Q: What does DFT-r2SCAN give for Ba₂Ca₂Fe₄O₉ (space group #139)?
A: The magnetic moment per atom is 0.00 μB/atom.

Q: What does r²SCAN+U give for NiMnF4 (space group I41md)?
A: The formation energy from the elements is -2.62 eV/atom.

Q: What does DFT-r2SCAN give for Be₁₈Al₂C₉N₂ (space group #160)?
A: The formation energy from the elements is -0.44 eV/atom.

Q: What does PBEsol+DMFT at 600 K with a fixed double counting give for Ba4Ti2O7 (space group C2/m) (double counting: fixed, kelvin: 600)?
A: The smaller of the magnetic-ion shares of the valence and conduction band edge states in DMFT, taken as 0 when no gap exists or a wide band sets it is 0.0 %.